Simulation summary

tetragonal ScPt9Sn2 in P4/mmm, No. 123 was studied in DFT (r2SCAN), where its distance between nearest platinum atoms equals 2.81 Å, its Sc–Pt nearest-neighbor distance equals 2.81 Å and its Pt–Sn nearest-neighbor distance equals 2.83 Å.
Within DFT (r2SCAN), cubic Pr3Sn in Pm-3m, No. 221 (remark: metallic, and in good metals electrons carry most of the heat) is found to have a bulk/shear modulus ratio of 1.92, a longitudinal wave velocity of 3.33 km/s, a shear wave velocity of 1.85 km/s, a mean sound velocity vm of 2.06 km/s, a Debye temperature of 195 K and an amorphous limit of the lattice thermal conductivity of 0.40 W/m-K.
Mg14CoAlO16 in Pmmm was studied in r2SCAN+U shifted to the HSE06 gap, where its theoretical E_onset − Eg equals 3.13 eV, its lowest photon energy with direct absorption coefficient α_dir ≥ 10 μm⁻¹ equals 6.19 eV, its coefficient of direct absorption for 589 nm light equals 0.00 per μm and its η_max of an ideal 0.5 μm thick solar cell (direct transitions only) equals 0.3 %.
monoclinic NaUBrCl4 in C2/m, No. 12 was studied in r2SCAN+U, where its uranium site moment equals 1.86 μB.